Simulation summary

DFT-r2SCAN gives a (010)-oriented surface of BaClO$_{2}$Sb (Cmcm, no. 63) (terminated by half a layer of Cl, with Ba beneath, from the bulk band edges) a surface ionization potential of 5.93 eV.
DFT-r2SCAN gives a (011)-oriented surface of double perovskite LiO$_{6}$OsSm$_{2}$ (terminated by half a layer of Li, with O beneath, from the bulk band edges) (remark: 4f levels left out) a surface ionization potential of 3.85 eV.
HSE06+D3 gives a sheet of Hf$_{2}$S$_{4}$Se$_{2}$Zr (C2, no. 5) (3 layers) a surface ionization potential of 6.66 eV.
r2SCAN+U gives a (010)-oriented surface of FeO$_{6}$Sr$_{2}$U (P2$_{1}$/c, no. 14) (O-terminated, with O beneath, from the bulk band edges) a surface ionization potential of 4.85 eV.